Formula, Symmetry, Case, Theory, Remark, Result
Al2Cu3La, #65, -, r2SCAN, -, stiffness matrix element C44 68.7 GPa; stiffness matrix element C55 57.7 GPa; stiffness matrix element C66 49.2 GPa
Mo3Bi2O12, #14, oxygen self-interstitial, HSE06, further charges may be stable, ε(2+/0) − E_v 1.13 eV; E_c − ε(2+/0) 2.56 eV; ε(0/2−) − E_v 2.02 eV; E_c − ε(0/2−) 1.66 eV
hexagonal SrNiO3, P63/mmc, -, r²SCAN+U, -, abs(C_Q) for Ni 5.68 MHz; Ni NQR frequency ν_NQR (highest line) 2.84 MHz; principal component of the electric field gradient at the oxygen site -13.0 ×10²¹ V/m²; (V_xx − V_yy)/V_zz at the O site 0.06; abs(C_Q) for O 8.06 MHz; O NQR frequency ν_NQR (highest line) 2.42 MHz
TaVIrPt, Pmmm, -, r2SCAN, -, volume 15.0 Å^3/atom
β-Si3N4, -, "diffusion of interstitial palladium, q=0", HSE06, this method missed its lab check, [0 0 1] migration barrier 0.24 eV
InAu6Mg, #38, -, r2SCAN, -, lightness (L*) 86; CIELAB a* 8; CIE b* 10; colour coordinate C* (CIELAB) 12
I4/mmm Sr3Ti2O7(001) on F-43m ZnS(100), -, -, r²SCAN+rVV10 with HSE06 band edges, -, valence band offset E_v(Sr3Ti2O7) − E_v(ZnS) -0.924 eV; conduction band offset E_c(Sr3Ti2O7) − E_c(ZnS) -0.876 eV
NpLiSbS4, #74, -, r²SCAN+rVV10, -, "c-axis hole mass m_h,c 0.43 m₀; m*_h,b 0.60 m₀; hole effective mass along a 1.1 m₀"
Co2O5P, #15, -, r2SCAN, -, volume 10.7 Å^3/atom
NpAuRb2O6, #139, -, HSE06, -, calculated direct band gap 2.26 eV; calculated E_g (with SOC) 1.95 eV; calculated lowest direct bandgap including spin-orbit interaction 1.95 eV
(110)-oriented ordered Ge0.5Si0.5O2 surface, #13, -, r2SCAN, -, surface energy per unit area 1.50 J/m²
Sr4Al6O12S, I-43m, holes, HSE06+SOC, "The holes are so heavy that they may hop rather than move in bands, which the calculation assumes", largest ratio of power factor to scattering time at room temperature 0.76 ×10¹⁰ W/(m K² s); largest ratio of power factor to scattering time at 600 K 0.45 ×10¹⁰ W/(m K² s); largest ratio of power factor to scattering time at 900 K 0.31 ×10¹⁰ W/(m K² s)